Simulation summary

We ran rev-vdW-DF2 on Hf2Pt3Ru3 (Pmmm) (remark: doubtful: it includes the strain energy of another functional's geometry) and found that its formation energy is -0.7 eV per atom.

We ran r²SCAN+rVV10 on P-6m2 TaN(10-10) on R-3 Ba2BiSbO6(11-20) and found that its shortest distance across is 1.80 Å and its interface dipole is 1.76 eV.